Computed values

Within r²SCAN, CaZrO3 (R-3) is found to have a strain ε of the best symmetry-retaining coincidence lattice with GaN(0001) of 1.2 %, a minimum matching area on GaN(0001) within 2% lattice mismatch of 26 Å², an epitaxial strain on GaN(0001) (best simple symmetry-preserving lattice match) of 1.2 % and a strain ε at the optimal simple lattice match with GaN(0001) of 1.2 %.